{"formula": "Zr3AlN", "sg": "Cmcm", "case": "W substituting for Zr (15-fold site), 1 in 18", "xc": "PET-OMat-S (machine-learned potential)", "substitutional energy [eV]": 1.58}
{"formula": "GaInPd2", "sg": "P6_3/mmc", "case": "Cd_In, substituted fraction x = 1/8", "xc": "SevenNet-l3i5 (machine-learned potential)", "substitutional energy [eV]": 0.34}
{"formula": "chalcopyrite CdSnP2", "sg": "I-42d", "case": "Ag substituting for Sn, 1 in 8", "xc": "LDA", "remark": "doubtful", "substitutional energy [eV]": 2.27}
{"formula": "L12 Cu3Au", "sg": "Pm-3m", "case": "W_Cu, substituted fraction x = 1/24", "xc": "MS1", "remark": "doubtful: it includes the strain energy of another functional's geometry", "substitutional energy [eV]": 2.30}